Simulation summary

With the Boltzmann equation for a metal (on r2SCAN's electron-phonon coupling, with PBEsol's spin-orbit correction), we obtain for Zr4PbC3 [R-3m] a r2SCAN electron mean free path at 300 K, including any spin-orbit correction of 6.7 nm, a phonon-limited electrical resistivity at 300 K of 28.25 uOhm cm, a r2SCAN resistivity of a square wire of width 8 nm at 300 K, including any spin-orbit correction of 37.2 uOhm cm, an electron Drude lifetime τD at T = 300 K from r2SCAN, with spin–orbit correction if any of 11.0 fs, a maximum-to-minimum directional resistivity ratio from r2SCAN with any spin-orbit coupling correction of 2.51 and an electrical resistivity due to phonon scattering at 300 K in the direction of highest conductivity (r²SCAN plus any spin-orbit coupling correction) of 22.58 uOhm cm.